Within r2SCAN+rVV10, Ce2NiBi4 (P-4m2) is found to have a size of the spin moment per cerium atom with spin-orbit interaction included of 0.88 μ_B. Ca2AgNpO6 (C2/m) was studied in r2SCAN, where its size of the spin moment per silver atom with spin-orbit interaction included equals 0.37 μ_B and its size of the spin moment per neptunium atom with spin-orbit interaction included equals 0.88 μ_B. Sr3CaNp2N6 (C2/m) was studied in r2SCAN, where its size of the spin moment per neptunium atom with spin-orbit interaction included equals 1.63 μ_B. Within r2SCAN, ZrTiAgAu (P4mm) is found to have a size of the spin moment per titanium atom with spin-orbit interaction included of 0.87 μ_B. NaTl3Mn2Cl9 (P-3m1) was studied in r2SCAN+U+rVV10, where its size of the spin moment per manganese atom with spin-orbit interaction included equals 4.15 μ_B and its net spin magnetisation including spin-orbit coupling equals 9.00 μB per formula unit. Fr2RbAmCl6 (Fm-3m) was studied in r2SCAN+rVV10, where its size of the spin moment per americium atom with spin-orbit interaction included equals 5.52 μ_B and its net spin magnetisation including spin-orbit coupling equals 5.83 μB per formula unit. Within r2SCAN+rVV10, CsCeThTe6 (Amm2) is found to have a size of the spin moment per cerium atom with spin-orbit interaction included of 0.74 μ_B and a net spin magnetisation including spin-orbit coupling of 0.52 μB per formula unit. Within r2SCAN, NaPuO2(CO3) (P63/mmc) is found to have a size of the spin moment per plutonium atom with spin-orbit interaction included of 2.32 μ_B.